Computed values

[PW91] Ba2LaTaO6 (C2/m): cell volume V (20 atoms) = 330.6 Å³, volume per atom = 16.53 Å³
[PET-MAD-S 1.6 (machine-learned potential)] orthorhombic NbTa₂Ge₆ (No. 21): unit cell volume (Z = 2) = 288.0 Å³, volume per atom = 16.00 Å³
[DFT-HSE06] Ta5Zn (P-62m): volume of the unit cell (6 atoms) = 107.3 Å³
[DFT-r2SCAN] rhombohedral Hg₂Cd₂STe₃ (No. 160): unit cell volume (hexagonal axes) = 789.7 Å³, number of formula units Z = 3, volume per atom = 32.90 Å³
[r2SCAN+U] cubic Au₃Co₄YO₁₂ (No. 204): cell volume = 391.6 Å³, number of atoms in the cell = 40, volume per atom = 9.790 Å³
[PET-OMat-S (machine-learned potential)] InMnO3 (Pnma): volume of the unit cell (20 atoms) = 227.2 Å³, volume per atom = 11.36 Å³
[DFT-PBEsol] tetragonal AlCuNi (No. 107): volume of the unit cell = 70.32 Å³, number of atoms in the cell = 6
[PBE+D3(BJ)] monoclinic Ti₂Cl₃I₃ (No. 6): unit cell volume = 235.1 Å³, number of formula units Z = 1, volume per atom = 29.38 Å³
[DFT-PBEsol] La2MoO2 (I4/mmm): cell volume V (10 atoms) = 212.6 Å³
[DFT-PBEsol] trigonal Bi₃InGa₂ (No. 164): cell volume (Z = 1) = 157.0 Å³, volume per atom = 26.17 Å³
[DFT-r2SCAN] tetragonal CuIr₂Zr (No. 139): cell volume (Z = 2) = 122.2 Å³, volume per atom = 15.27 Å³
[r2SCANh] triclinic In₂Ca₁₀O₁₃ (No. 2): unit-cell volume = 344.8 Å³, number of atoms in the cell = 25
[DFT-PBE] orthorhombic AlY₂Ge₂ (No. 71): unit cell volume (Z = 2) = 215.5 Å³, volume per atom = 21.55 Å³
[MACE-MPA-0 (machine-learned potential)] rhombohedral ordered Cd₀.₆₂₅Mg₀.₃₇₅Se₀.₅Te₀.₅ (No. 160): volume of the conventional unit cell (hexagonal axes, 48 atoms) = 1555 Å³
[PET-OMat-S (machine-learned potential)] MgGeSi2N4 (I-4): cell volume = 186.5 Å³, number of formula units Z = 2
[DFT-HSE06] tetragonal PbSrSSe (No. 123): volume of the unit cell = 114.4 Å³, number of atoms in the cell = 4
[DFT (LDA)] rhombohedral Pd₂Y₂SiTe (No. 160): unit cell volume (hexagonal axes, 18 atoms) = 387.4 Å³
[DFT-PBE] Li8AlAs (R-3m): conventional cell volume (hexagonal axes) = 484.8 Å³, number of atoms in the cell = 30
[DFT (LDA)] monoclinic GaB₅N₄P₂ (No. 8): unit cell volume (24 atoms) = 294.3 Å³
[PET-OMat-S (machine-learned potential)] Mo7Cu (I4/mmm): volume of the conventional unit cell = 246.6 Å³, number of formula units Z = 2
[MACE-MPA-0 (machine-learned potential)] rhombohedral HgCd₃Se₄ (No. 166): unit cell volume (hexagonal axes) = 575.0 Å³, number of formula units Z = 3
[DFT-r2SCAN] AuHf3N2 (Cmcm): cell volume V (Z = 4) = 340.8 Å³
[optB88-vdW] A15 AuNb₃: unit cell volume (8 atoms) = 143.3 Å³, volume per atom = 17.91 Å³
[SevenNet-l3i5 (machine-learned potential)] tetragonal CuPdRbCsCl₆ (No. 119): conventional cell volume (20 atoms) = 552.7 Å³